Simulation summary

tetragonal YCuOSe (P4/nmm, No. 129) / DFT (r2SCAN) / dE_g/dT at room temperature -0.39 meV/K / energy gap shift due to zero-point motion -146 meV / ΔEg at room temperature relative to the static-lattice gap -212 meV / Eg(300 K) − Eg(0 K) -66 meV / mean optical dielectric constant 7.00
rhombohedral Li2Ca2N (R-3m, No. 166) / r²SCAN+rVV10 / calculated band gap Eg 0.00 eV
monoclinic Sc2Zr (C2/m, No. 12) / DFT (r2SCAN) (remark: metallic, and in good metals electrons carry most of the heat) / bulk/shear modulus ratio 1.63 / speed of sound (longitudinal) 5.46 km/s / shear-wave speed cs 3.17 km/s / mean sound speed 3.52 km/s / characteristic Debye temperature Θ 362 K / lower limit of lattice thermal conductivity 0.78 W/(m K)
PbSn0.5Zr0.5O3/LaIn0.5Sc0.5O3 heterojunction (substrate: KTaO3(001)) / a dielectric-dependent hybrid with spin–orbit coupling (remark: this method failed a lab check: barrier for electrons) / conduction band offset ΔEc (positive if lower in PbSn0.5Zr0.5O3) 2.92 eV